Simulation summary

According to HSE06, RhAg2Br6 (P-31m) has a theoretical bandgap Eg for a single spin orientation of 2.39 eV.
According to r²SCAN+rVV10, amorphous Sn64Ga27Mg9 oxide (remark: a learned potential made the glass) has a density of 6.057 g/cm3, a Young's modulus (Y) of 126.775 GPa, an avg. CN of cations of 5.479, an average bond distance of 2.025 Å and a ΔEf of -1.883 eV per atom.